Calculations on a self-trapped hole in NaBS2O8 (P2/c) with r²SCAN yield a trapping energy of 1.14 eV, a level above valence band of 2.77 eV and a distortion energy of 1.63 eV. With r²SCAN, we obtain for an electron trapped by its own lattice distortion in Ba2HfTiO6 (No. 99) a trapping energy of 0.19 eV, a level below conduction band of 0.89 eV and a distortion energy of 0.70 eV.